DFT results

| compound | space group | system | theory | remark | Seebeck coefficient at 900 K (doping 1e+18 per cm³) [μV/K] | Seebeck coefficient at 900 K (doping 1e+19 per cm³) [μV/K] | Seebeck coefficient at 900 K (doping 1e+20 per cm³) [μV/K] | Seebeck coefficient at 900 K (doping 1e+21 per cm³) [μV/K] |
|---|---|---|---|---|---|---|---|---|
| antiperovskite CInNd3 | - | holes | r2SCAN + spin-orbit coupling | The undoped crystal's own electrons and holes change the coefficient by 10 μV/K or more up to 10²¹ per cm³ at 300 K, up to 10²¹ at 600 K and up to 10²¹ at 900 K, and the second set's often at heavier doping and lower temperature too. Those values hang on the overlap, and on giving electrons and holes the same relaxation time. r2SCAN can close a real gap. In the DFT code and without spin-orbit coupling, HSE06 gives these bands no gap | 28 | 28 | 33 | 67 |
| rhombohedral Co3InS2Sn | R-3m, No. 166 | holes | HSE06 + spin-orbit coupling | - | 265 | 345 | 273 | 120 |